| Crystal | Space group | Theory | Lowest optical phonon at the zone centre (negative if imaginary) [cm⁻¹] | Mean linear thermal expansion coefficient at 300 K [10⁻⁶/K] | Mean Grüneisen parameter at 300 K | Heat capacity at constant pressure at 300 K [J/(mol K)] | Entropy at 298.15 K [J/(mol K)] |
|---|---|---|---|---|---|---|---|
| Ga3P2As | Imm2 | PBEsol | 84.12 | 5.378 | 0.724 | 134.34 | 171.12 |